{"compound": "Re6SiGeC2", "space_group": "P4/mmm", "method": "PET-OMat-S (machine-learned potential)", "unit cell volume [Å³]": 135.7, "number of formula units Z": 1}
{"compound": "ZrCr6Ge6", "space_group": "P6/mmm", "method": "DFT-r2SCAN", "volume of the unit cell (13 atoms) [Å³]": 179.0}
{"compound": "O₃Rb₂Sn₂", "space_group": "R3̄m, rhombohedral", "method": "DFT-PBEsol", "unit cell volume (hexagonal axes) [Å³]": 481.3, "number of formula units Z": 3, "volume per atom [Å³]": 22.92}
{"compound": "RbSrF3", "space_group": "R-3", "method": "DFT-HSE06", "unit-cell volume (hexagonal axes, 30 atoms) [Å³]": 665.1, "volume per atom [Å³]": 22.17}
{"compound": "TaSe₂ (tantalum(IV) selenide)", "space_group": "R3̄m, rhombohedral", "method": "DFT (LDA)", "unit cell volume (hexagonal axes) [Å³]": 188.1, "number of atoms in the cell": 9}
{"compound": "AsGaIn₂Sb₂", "space_group": "Cm, monoclinic", "method": "MACE-MPA-0+D3(BJ) (machine-learned potential)", "cell volume [Å³]": 366.4, "number of atoms in the cell": 12}
{"compound": "SbB3N2P2", "space_group": "P3m1", "method": "MACE-MPA-0 (machine-learned potential)", "remark": "doubtful: it relaxed to a cell whose proportions differ from the given one's by over 8%", "unit cell volume (8 atoms) [Å³]": 104.8}
{"compound": "AlMoTaW", "space_group": "I4/mmm, tetragonal", "method": "DFT-r2SCAN", "cell volume V (16 atoms) [Å³]": 259.5}